{"compound": "spinel ZnCo₂O₄", "method": "PBE+U", "ΔHf [eV/atom]": -1.44}
{"compound": "Sr3Cu2IrO9", "space_group": "P-3m1", "method": "DFT (r2SCAN)", "ΔHf [eV/atom]": -1.74}
{"compound": "InAlS2", "space_group": "Cm", "method": "rVV10", "ΔHf [eV/atom]": -0.96}
{"compound": "NaZnAsO₄", "space_group": "I-4", "method": "RPA@r²SCAN", "ΔHf [eV/atom]": -1.78}
{"compound": "Hf₃CuAl₃Si₂", "space_group": "P-62m", "method": "DFT (r2SCAN)", "ΔHf [eV/atom]": -0.57}
{"compound": "C₄H₉As₇", "space_group": "P2₁/m", "method": "SevenNet-0 (machine-learned potential)", "remark": "doubtful: it includes the strain energy of another functional's geometry", "ΔHf [eV/atom]": 0.20}
{"compound": "LaAgIn₅", "space_group": "P4/mmm", "method": "SevenNet-l3i5 (machine-learned potential)", "ΔHf [eV/atom]": -0.31}
{"compound": "CuIn3Sb2Se2", "space_group": "P-4m2", "method": "SG4", "ΔHf [eV/atom]": -0.15}
{"compound": "Pd₃Pt₂Ni₃", "space_group": "R3m", "system": "FM state", "method": "DFT (LDA)", "remark": "doubtful: it includes the strain energy of another functional's geometry", "ΔHf [eV/atom]": 0.03}
{"compound": "TiMnIr", "space_group": "Imma", "method": "DFT (PBEsol)", "ΔHf [eV/atom]": -0.49}
{"compound": "In₁₂P₁₀S₃", "space_group": "R3", "method": "r²SCAN+rVV10", "ΔHf [eV/atom]": -0.41}
{"compound": "CuMgP₂O₇", "space_group": "P-1", "method": "DFT (r2SCAN)", "ΔHf [eV/atom]": -2.30}
{"compound": "ordered BaSn₀.₅Ge₀.₅", "space_group": "Amm2", "method": "optB88-vdW", "ΔHf [eV/atom]": -0.70}
{"compound": "Ti8C3N2", "space_group": "C2/m", "method": "r²SCAN+D3(BJ)-ATM", "ΔHf [eV/atom]": -1.23}
{"compound": "Ta₃V₈Au", "space_group": "P3m1", "method": "SevenNet-0 (machine-learned potential)", "ΔHf [eV/atom]": -0.08}
{"compound": "Ni₀.₇₅As₁.₂₅Se₃", "space_group": "P2₁/c", "system": "random substitutional alloy", "method": "r²SCAN+rVV10", "remark": "The cell didn't keep the structure that is given, since its atoms moved up to 1.1 Å from their sites and it was strained by 7%, so its values are those of a distorted form", "ΔHf [eV/atom]": -0.07}
{"compound": "Zr₂Ti₃Ga₄", "space_group": "P2₁/c", "method": "DFT (r2SCAN)", "ΔHf [eV/atom]": -0.62}
{"compound": "Pd₄AuGaP", "space_group": "P4/mmm", "method": "DFT (r2SCAN)", "ΔHf [eV/atom]": -0.48}
{"compound": "LiMnCl6", "space_group": "C2/m", "method": "r²SCAN+rVV10", "ΔHf [eV/atom]": -1.21}
{"compound": "WCu7", "space_group": "I4/mmm", "method": "DFT (PBEsol)", "ΔHf [eV/atom]": 0.23}
{"compound": "LuAgSn", "space_group": "P-62m", "method": "DFT (r2SCAN)", "ΔHf [eV/atom]": -0.53}
{"compound": "Co₅Ag₃", "space_group": "P3m1", "system": "FM state", "method": "vdW-DF", "remark": "doubtful: it includes the strain energy of another functional's geometry", "ΔHf [eV/atom]": 0.37}
{"compound": "Hf2Ta2C3N", "space_group": "Pmmm", "method": "DFT (PBEsol)", "ΔHf [eV/atom]": -1.04}
{"compound": "Ag4Zn5Al", "space_group": "P4/mmm", "method": "MS-B86bl", "remark": "doubtful: it includes the strain energy of another functional's geometry", "ΔHf [eV/atom]": -0.03}
{"compound": "NbCuNi", "space_group": "Pma2", "system": "2 + 2 superlattice", "method": "DFT (PBEsol)", "ΔHf [eV/atom]": -0.05}
{"compound": "MnPaSi₂O₈", "space_group": "I-4m2", "method": "r²SCAN+U", "ΔHf [eV/atom]": -2.98}
{"compound": "PrCuIn", "space_group": "P-62m", "method": "DFT (r2SCAN)", "ΔHf [eV/atom]": -0.45}
{"compound": "Nb₆CoRh", "space_group": "Pm-3", "system": "superlattice, 1/1 stacking", "method": "DFT (LDA)", "remark": "doubtful: it includes the strain energy of another functional's geometry", "ΔHf [eV/atom]": -0.16}
{"compound": "Hf₃S₅Te", "space_group": "R3", "method": "rev-vdW-DF2", "ΔHf [eV/atom]": -1.56}
{"compound": "C₇H₁₆N₂O₉", "space_group": "P2₁2₁2", "method": "r²SCAN+rVV10", "ΔHf [eV/atom]": -0.74}
{"compound": "Fe₂CoPtNi₂", "space_group": "P4mm", "method": "DFT (PBEsol)", "ΔHf [eV/atom]": -0.02}
{"compound": "La₃Cu₂", "space_group": "I4/mmm", "method": "hybrid DFT (HSE06)", "ΔHf [eV/atom]": -0.11}